Calculated properties

[r²SCAN] B2 Ca1 S4 [R-3]: B 2p orbital occupancy per atom = 2.3, S 3p orbital occupancy per atom = 4.6, centre of gravity of the occupied S 3p states with respect to the top of the valence band = -2.13 eV
[r²SCAN] Ba3 Ga3 Pd2 [Cmcm]: Ba 5p orbital occupancy per atom = 5.9, occupied Ba 5p band center relative to the Fermi level = -13.96 eV, Pd 4d orbital occupancy per atom = 9.4, occupied Pd 4d band center relative to the Fermi level = -3.14 eV, Ga 4s orbital occupancy per atom = 1.5, occupied Ga 4s band center relative to the Fermi level = -5.89 eV